First-principles data

compound	symmetry	method	result
monoclinic FeCoPdNi	P2/m	SevenNet-l3i5 (machine-learned potential)	volume of the conventional unit cell 49.37 Å³; number of formula units Z 1
tetragonal ordered Mg₀.₂Hg₀.₈S	I4̄m2	hybrid DFT (HSE06)	conventional cell volume 505.2 Å³; number of atoms in the cell 20